formula, space group, case, theory, remark, heat of solution from its element [eV]
epsilon-TaN, P-62m, dilute limit of Al doping, r2SCAN, it replaces Ta; with a chemical potential of -1.69 eV for the replaced atom, -0.09
AlFe7, I4/mmm, dilute limit of Cu doping, r2SCAN, it replaces Fe; with a chemical potential of 0.0 eV for the replaced atom, 0.47
D88 Ti5Si3, -, dilute limit of Zn doping, r2SCAN, it replaces Si; with a chemical potential of -2.13 eV for the replaced atom, -0.30
Co2Ta9S6, P-62m, dilute Pd solute, r2SCAN, it replaces S; with a chemical potential of -2.12 eV for the replaced atom, 0.19
Ni2Si, Pnma, dilute limit of Ge doping, r2SCAN, it replaces Si; with a chemical potential of -1.27 eV for the replaced atom, -0.39
yuanjiangite (SnAu), -, dilute limit of Te doping, r2SCAN, it replaces Sn; with a chemical potential of -0.26 eV for the replaced atom, 0.15